SrSiO3 (Pm-3m), at 15 GPa by AM05 (remark: without LO-TO splitting) -> highest Γ-point phonon frequency 709 1/cm
indium(III) sulfide (R-3c) by a thermal average over PBEsol's bands (fitted to HSE06's) -> electron conductivity mass m*_c from the HSE06 band structure 0.117 m₀
Ba3Ti3O6(BO3)2 (P-62m), neutral B vacancy (VB), B-rich by r2SCAN meta-GGA -> ΔE_f 8.39 eV
Ca4Hf4O11 (Pm) by r2SCAN meta-GGA (remark: signs depend on the cell's orientation) -> piezo constant e11 -1.01 C/m², piezo constant e12 0.07 C/m², piezo constant e13 -0.30 C/m², piezo constant e15 0.06 C/m², piezo constant e24 -0.36 C/m², piezo constant e26 -0.09 C/m²
Ag2SnTeS2 (Cmc2_1) by r²SCAN+SOC (remark: The undoped crystal's own electrons and holes change the coefficient by 10 μV/K or more up to 10¹⁸ per cm³ at 600 K and up to 10¹⁹ at 900 K, and the second set's often at heavier doping and lower temperature too. Those values, of which some even have their sign reversed, hang on the gap, and on giving electrons and holes the same relaxation time. r2SCAN usually makes a gap too narrow. HSE06 gives these bands a gap of 1.06 eV) -> intrinsic S at 300 K -655 μV K⁻¹, intrinsic S at 600 K -318 μV K⁻¹, intrinsic S at 900 K -209 μV K⁻¹
carbon diselenide (Pa-3) by G0W0+BSE -> E_B of the lowest-lying direct exciton 1.768 eV, photon energy of the first optically allowed exciton resonance 2.871 eV, refractive index n at 589 nm with electron-hole interaction 2.075
V2PdC (R-3m), (10-11) face, Pd termination above V by r2SCAN meta-GGA -> work function Φ 4.36 eV
AgCd2InS4 (I-42m), (110) surface, ending in Cd2S2 over AgInS2, from the bulk band edges by HSE06 hybrid DFT -> surface EA 4.77 eV